Calculated properties

formula	symmetry	system	functional	WGP ER (λ = 365 nm) [dB]	wire-grid transmission for the passed polarisation at 365 nm [%]
Lu5In5Te8Se2	R3m	-	Meep, on r2SCAN with the gap of HSE06	50.9	56
Ba11Cd8Bi14	C2/m	gap: HSE06, wavelength: 365, period: 100, width: 30, height: 150	Meep, on PBEsol	29.0	67